Calculated properties

Sr2As2O2TeSe2 [C2/m]; r2SCAN+D3(BJ) (remark: doubtful); mean electronic dielectric constant ε∞ 12.59; n∞ (orientational average) 3.548